Simulation summary

| compound | space group | functional | result |
|---|---|---|---|
| AlGeTi | Cmcm | DFT (r2SCAN) | unit cell volume 188.4 Å³; number of formula units Z 4 |
| C7H5FO2 | P2_1 | HSE06+D3 | volume of the conventional unit cell 295.3 Å³; number of atoms in the cell 30 |
| AsCoO4 | C2/m | vdW-DF3-opt1 | volume of the conventional unit cell 125.5 Å³; number of formula units Z 2; volume per atom 10.46 Å³ |
| Mg2NiRu3Sn2 | P-4m2 | DFT (r2SCAN) | unit cell volume 122.0 Å³; number of formula units Z 1 |
| Au8Ca3 | Im-3m | DFT (r2SCAN) | volume of the conventional unit cell (44 atoms) 986.5 Å³ |
| BaSrZnTeO6 | F-43m | DFT-PBEsol | unit cell volume 519.0 Å³; number of formula units Z 4; volume per atom 12.97 Å³ |
| ordered PtSe0.25S0.75 | P-4m2 | DFT (r2SCAN) | unit cell volume 155.0 Å³; number of atoms in the cell 8 |
| ZnO | F-43m | PBEsol+D3 | unit cell volume 93.57 Å³; number of formula units Z 4 |
| Ca2LaY | P4mm | r2SCAN+D3(BJ) | volume of the unit cell 152.4 Å³; number of formula units Z 1; volume per atom 38.10 Å³ |
| Bi3La4Se | P2/c | r2SCAN+rVV10 | cell volume V 548.8 Å³; number of formula units Z 2; volume per atom 34.30 Å³ |
| PbSe2 | P4_2/mnm | DFT (r2SCAN) | unit cell volume 186.1 Å³; number of formula units Z 2 |
| Y2Sc3O7 | C2/m | DFT (r2SCAN) | volume of the conventional unit cell 284.2 Å³; number of atoms in the cell 24; volume per atom 11.84 Å³ |
| Al3FeO6 | R3 | DFT (r2SCAN) | volume of the unit cell (hexagonal axes, Z = 3) 267.0 Å³ |
| HfMoPdTi | P4mm | PET-OMat-S (machine-learned potential) | volume of the unit cell (4 atoms) 68.25 Å³; volume per atom 17.06 Å³ |
| Pb17PdTi6O36 | Cm | r2SCAN+rVV10 | unit cell volume (Z = 2) 1813 Å³; volume per atom 15.11 Å³ |
| GaAl4As4P | I-4m2 | GFN1-xTB (tight binding) | conventional cell volume 439.8 Å³; number of formula units Z 2; volume per atom 21.99 Å³ |
| Al2IrO6 | Pnnm | DFT (r2SCAN) | volume of the conventional unit cell (Z = 2) 178.7 Å³ |
| MgAuAl | F-43m | DFT-PBE | unit cell volume 243.5 Å³; number of formula units Z 4 |
| 3R-CuInO2 | - | DFT-PBE | unit cell volume (hexagonal axes, 12 atoms) 171.3 Å³; volume per atom 14.28 Å³ |
| Ge2NbTi | Amm2 | DFT-PBEsol | unit cell volume 129.4 Å³; number of formula units Z 2 |
| ordered AgAl0.5Ga0.5S2 | I-4 | DFT-PBEsol | unit-cell volume 333.0 Å³; number of atoms in the cell 16; volume per atom 20.81 Å³ |
| ThAsSe | P4/nmm | DFT (r2SCAN) | volume of the conventional unit cell 146.6 Å³; number of atoms in the cell 6 |
| CoNiAl2 | P21 | MEAM (force field) | unit-cell volume (Z = 2) 99.71 Å³ |
| K6TaNbSe16 | C2 | SevenNet-0 (machine-learned potential) | cell volume 1532 Å³; number of formula units Z 2 |